r2SCAN meta-GGA gives orthorhombic Ca₄OSe₃ (Pmn2₁) a total magnetic moment of 0.00 μB/formula unit. HSE12s predicts that hexagonal PuCl₃ (plutonium chloride) (P6₃/m) has a total magnetic moment of 5.0 μB/formula unit. DFT (PBEsol) predicts that hexagonal EuGe₂ (europium germanide) (P6/mmm) (remark: another spin order may be lower) has a total magnetic moment of 6.86 μB/formula unit. r2SCAN+U gives orthorhombic MnF₄ (manganese fluoride) (Pna2₁) a total magnetic moment of 0.00 μB/formula unit.